r2SCAN with HSE06 band edges gives S_F in cuspidine (Ca4Si2O7F2) (crystallographic site 4e, x/a = 0.43, y/b = 0.51, z/c = 0.6) a zero-phonon line (ZPL) for electron capture at q = 0 of 4.21 eV, a relaxation energy for electron capture in charge state 0 of 1.27 eV, an average phonon energy for electron capture in charge state 0 of 53 meV, a lower bound on the electron–phonon coupling strength (Huang–Rhys S) for electron capture at defect charge 0 of 24.0 and a peak emission energy Eem for electron capture at charge 0 (if radiative) of 2.94 eV. r²SCAN predicts that Al3Zr5C (P63/mcm) has a shear modulus of 68.5 GPa, an elastic modulus (E) of 170 GPa, a Poisson's ratio of 0.24, a calculated density of 5.41 g/cc, a bulk modulus of elasticity of 107 GPa and an AU of 0.11.